First-principles data

formula	space group	functional	remark	result
Li5Ge2BO8	P1	B3LYP	-	cell volume V (16 atoms) 155.7 Å³; volume per atom 9.730 Å³
LiO2	Immm	CHGNet 0.3.0 (machine-learned potential)	doubtful: it relaxed to a cell whose proportions differ from the given one's by over 8%	cell volume V 120.4 Å³; number of atoms in the cell 12; volume per atom 10.04 Å³
bromargyrite (silver bromide)	-	PBE+D3	-	cell volume V (8 atoms) 189.2 Å³; volume per atom 23.65 Å³
SiGe3O8	P3	DFT-PBE	-	cell volume V (12 atoms) 212.6 Å³
MnTiI4	C2/m	r²SCAN+U+rVV10	-	cell volume V (12 atoms) 410.3 Å³
Cu2CdSiTe2Se2	C2	r²SCAN+rVV10	-	cell volume V 395.5 Å³; number of atoms in the cell 16
MgZn2Se2S	Cm	MACE-MPA-0 (machine-learned potential)	-	cell volume V (Z = 2) 283.4 Å³; volume per atom 23.62 Å³
antimony oxysulfide	C2/m	rev-vdW-DF2	-	cell volume V (20 atoms) 436.6 Å³; volume per atom 21.83 Å³
NaRh2NbO6	C2/m	DFT-r2SCAN	-	cell volume V 268.6 Å³; number of formula units Z 2
CdI2-type tin diselenide	-	r²SCAN+rVV10	-	cell volume V 79.22 Å³; number of atoms in the cell 3
K2TlUS4	P2/m	r²SCAN+rVV10	-	cell volume V (Z = 1) 223.7 Å³
Cu2Ga2STe3	C2	PET-MAD-S 1.6 (machine-learned potential)	-	cell volume V 399.3 Å³; number of formula units Z 2
CuPt-ordered In2SbAs	-	r²SCAN+rVV10	-	cell volume V (hexagonal axes) 376.3 Å³; number of formula units Z 3
NaLaSi4	Pmmm	DFT-PBEsol	-	cell volume V 124.3 Å³; number of formula units Z 1
SrSiF6	Fm-3m	r²SCAN0	-	cell volume V 543.4 Å³; number of atoms in the cell 32
spinel magnesium orthogermanate	-	MACE-MPA-0+D3(BJ) (machine-learned potential)	-	cell volume V 574.7 Å³; number of formula units Z 8
alpha-tungsten monoboride	I41/amd	revPBE	-	cell volume V (Z = 8) 169.3 Å³
TiNbZn2	P4/mmm	OFR2	-	cell volume V 60.81 Å³; number of formula units Z 1
CuMnInSe3	C2221	r²SCAN+rVV10	-	cell volume V 582.5 Å³; number of formula units Z 4; volume per atom 24.27 Å³
willemite-II silicon nitride	-	DFT-PBE	-	cell volume V (28 atoms) 273.1 Å³
AgInSn2SiN4	P21/c	r²SCAN+rVV10	-	cell volume V 575.6 Å³; number of formula units Z 4
ScRu2	P63/mmc	AM05	-	cell volume V 190.3 Å³; number of formula units Z 4
LuTaOs4Sn2	P4/mmm	DFT-r2SCAN	-	cell volume V 134.0 Å³; number of formula units Z 1
CuScO2	P-6m2	rigid-ion Morse (force field)	-	cell volume V (4 atoms) 44.48 Å³; volume per atom 11.12 Å³
CdHgZn2Se4	P-42m	SOGGA	-	cell volume V 200.3 Å³; number of formula units Z 1
chromium silicon telluride	R-3	rVV10	-	cell volume V (hexagonal axes) 852.9 Å³; number of formula units Z 6
IrAuGe2	Pmn21	PET-OMat-S (machine-learned potential)	-	cell volume V 138.9 Å³; number of formula units Z 2
bismuth telluride	Pnma	DFT-PBE	-	cell volume V (Z = 4) 757.4 Å³
Ru2NiSi6	I4/mmm	PET-OMat-S (machine-learned potential)	-	cell volume V 263.5 Å³; number of atoms in the cell 18
TlAl3P2S2	Amm2	rev-vdW-DF2	-	cell volume V 364.8 Å³; number of atoms in the cell 16
AlInN2	P21/m	r²SCAN+D3(BJ)	-	cell volume V 128.0 Å³; number of formula units Z 2
Bi3AuSe2	P-3m1	r²SCAN+D4	-	cell volume V 335.5 Å³; number of formula units Z 2